Within r2SCAN meta-GGA, hexagonal PbCuDy [P6₃mc, #186] (remark: 4f moments left out) is found to have a magnetic moment of 0.00 μB/formula unit.

Within r2SCAN+rVV10, monoclinic MoSmO₄Cl [C2/m, #12] (remark: 4f moments left out) is found to have a net magnetic moment of 0.00 μB per formula unit.

Within r2SCAN meta-GGA, monoclinic Cu₃Mn₄Y₂C₃ [C2/c, #15] is found to have a net magnetic moment per formula unit of 0.00 μB.

monoclinic CrCdSi [C2, #5] was studied in DFT (PBEsol), where its total spin moment per formula unit equals 0.43 μB.